First-principles data

| compound | space group | method | result |
|---|---|---|---|
| Mg4SnS5 | Immm | PBEsol | unit cell volume (Z = 2) 377.5 Å³ |
| Co2Al2Si | P-3m1 | r2SCAN | unit cell volume 63.15 Å³; number of formula units Z 1 |
| LaYCu2O4 | P-3m1 | r2SCAN | unit cell volume 133.9 Å³; number of formula units Z 1 |
| Cu2HfSe2S | C2/m | r2SCAN | unit cell volume (Z = 4) 485.0 Å³ |
| orthorhombic tridymite (SiO2) | C2221 | MACE-MPA-0+D3(BJ) (machine-learned potential) | unit cell volume (Z = 8) 354.5 Å³ |
| InGaTe2 | Pmn21 | LDA | unit cell volume 215.9 Å³; number of formula units Z 2 |
| YMnRh2 | Fm-3m | r2SCAN | unit cell volume 270.9 Å³; number of atoms in the cell 16 |
| SiIn | I-4m2 | WC | unit cell volume (4 atoms) 84.62 Å³ |